With DFT-HSE06, we obtain for trigonal TlSbTeO6 (P312) a lowest optical-branch frequency at the BZ center (negative for an imaginary mode) of 41.51 cm-1. With PET-OMat-S (machine-learned potential), we obtain for hexagonal TaNiGe (P63mc) a lowest optical-branch frequency at the BZ center (negative for an imaginary mode) of 117.7 cm-1. Calculations on tetragonal K2HfCl4Br2 (I4/m) with DFT-PBEsol yield a lowest optical-branch frequency at the BZ center (negative for an imaginary mode) of 30.42 cm-1, a ⟨ε_∞⟩ of 3.115, a mean long-wavelength refractive index of 1.765 and an extraordinary minus ordinary refractive index of 0.048. With DFT-r2SCAN, we obtain for monoclinic In2GaAlP4 (Cm) (-2.4% isotropic strain within the (100) plane) a lowest optical-branch frequency at the BZ center (negative for an imaginary mode) of 61.32 cm-1, a ⟨ε_∞⟩ of 8.837 and a mean long-wavelength refractive index of 2.973. With PET-MAD-S 1.6 (machine-learned potential), we obtain for tetragonal Li2RaSiSe4 (I-42m) a lowest optical-branch frequency at the BZ center (negative for an imaginary mode) of 50.24 cm-1. Calculations on orthorhombic La2SbTe (Cmme) with PET-MAD-S 1.6 (machine-learned potential) yield a lowest optical-branch frequency at the BZ center (negative for an imaginary mode) of 32.25 cm-1. Calculations on cubic Cd4SnSiO8 (F-43m) with DFT-r2SCAN yield a lowest optical-branch frequency at the BZ center (negative for an imaginary mode) of 55.60 cm-1, a direction-averaged lattice contribution to the thermal conductivity at 300 K of 4.779 W/m-K and an isotopically pure lattice thermal conductivity κ_pure at 300 K, averaged over x, y and z of 4.829 W/m-K. Calculations on B3PAsSb (P3m1) (-0.75% biaxial strain in the (0001) plane) with DFT-r2SCAN yield a lowest optical-branch frequency at the BZ center (negative for an imaginary mode) of 107.7 cm-1, a direction-averaged lattice contribution to the thermal conductivity at 300 K of 199.8 W/m-K, a lattice thermal conductivity perpendicular to the c axis at 300 K of 245.1 W/m-K, a c-axis phonon thermal conductivity κ_ph at T = 300 K of 109.4 W/m-K and an isotopically pure lattice thermal conductivity κ_pure at 300 K, averaged over x, y and z of 235.5 W/m-K.